Calculated properties

Zr2Pd9In (space group I4mm) was studied in r2SCAN meta-GGA, where its DOS(EF) equals 0.40 per eV per atom.
MgCu5Zn2 (space group Immm) was studied in r2SCAN meta-GGA, where its DOS(EF) equals 0.29 per eV per atom.
Y2Ni3IrP4 (space group P-4m2) was studied in r2SCAN meta-GGA, where its DOS(EF) equals 0.41 per eV per atom.
Sc8Co2Ag (space group Imm2) was studied in r2SCAN meta-GGA, where its DOS(EF) equals 0.59 per eV per atom.
Within r2SCAN meta-GGA, Hf5TaFe6 (space group Cmmm) is found to have a DOS(EF) of 0.34 per eV per atom.
Within r2SCAN meta-GGA, Zr3Bi (space group P21/m) is found to have a DOS(EF) of 0.83 per eV per atom.
Within r2SCAN meta-GGA, TiCoZnAl (space group F-43m) is found to have a DOS(EF) of 0.094 per eV per atom.
Sc6Al2ON (space group Fm-3m) was studied in r2SCAN meta-GGA, where its DOS(EF) equals 0.55 per eV per atom.
NbIr2Cu (space group I4/mmm) was studied in r2SCAN meta-GGA, where its DOS(EF) equals 0.52 per eV per atom.
Within r2SCAN meta-GGA, La2Au3Si (space group Fmmm) is found to have a DOS(EF) of 0.56 per eV per atom.
Within r²SCAN+U, CaNiTi(PO4)3 (space group R3c) is found to have a DOS(EF) of 0.077 per eV per atom.
BaAuZn2Al (space group I4mm) was studied in r2SCAN meta-GGA, where its DOS(EF) equals 0.58 per eV per atom.
Within r2SCAN meta-GGA, Ba2Ga3Al4Ge (space group P-4m2) is found to have a DOS(EF) of 0.22 per eV per atom.
Ti4ZnGe7 (space group I-4m2) was studied in r2SCAN meta-GGA, where its DOS(EF) equals 0.37 per eV per atom.
ScCo5P3 (space group Pnma) was studied in r2SCAN meta-GGA, where its DOS(EF) equals 0.27 per eV per atom.
Within r2SCAN meta-GGA, CaMg2CuAu4 (space group R-3m) is found to have a DOS(EF) of 0.29 per eV per atom.
PtIr5S8 (space group F-43m) was studied in r2SCAN meta-GGA, where its DOS(EF) equals 0.61 per eV per atom.
WPt12Sn3 (space group P4/mmm) was studied in r2SCAN meta-GGA, where its DOS(EF) equals 0.39 per eV per atom.
Within r2SCAN meta-GGA, Ba6Ca2RuIr3O18 (space group Cm) is found to have a DOS(EF) of 0.22 per eV per atom.
Within r2SCAN meta-GGA, SmRu2Si2 (space group I4/mmm) is found to have a DOS(EF) of 0.42 per eV per atom.
Y2CuSi3 (space group P6/mmm) was studied in r2SCAN meta-GGA, where its DOS(EF) equals 0.31 per eV per atom.
Sr2LaPd4Ge4 (space group Immm) was studied in r2SCAN meta-GGA, where its DOS(EF) equals 0.47 per eV per atom.
CaLaRhGe2 (space group C2/m) was studied in r2SCAN meta-GGA, where its DOS(EF) equals 0.54 per eV per atom.
Within r2SCAN meta-GGA, YPd2Bi (space group Fm-3m) is found to have a DOS(EF) of 0.27 per eV per atom.